First-principles data

formula & symmetry & case & functional & result \\
\hline
orthorhombic ordered Ga0.75Al0.25P0.5Sb0.5 & Amm2 & - & r2SCAN & lowest optical phonon frequency at Γ (imaginary shown as negative) 49.63 1/cm; κl,avg (300 K) 24.84 W/m-K; average lattice thermal conductivity of the isotopically pure crystal at 300 K 25.55 W/m-K \\
trigonal NaGeO6I & P312 & - & PBEsol+D3(BJ) & lowest optical phonon frequency at Γ (imaginary shown as negative) 159.1 1/cm; average high-frequency dielectric constant 3.414; static refractive index n(0) averaged over directions 1.848; optical birefringence (extraordinary minus ordinary) -0.309 \\
RbAuS & Cmcm & - & r2SCAN & lowest optical phonon frequency at Γ (imaginary shown as negative) 34.31 1/cm \\
tetragonal WFr2OCl5 & I4mm & under 2 GPa & r2SCAN & lowest optical phonon frequency at Γ (imaginary shown as negative) 37.25 1/cm \\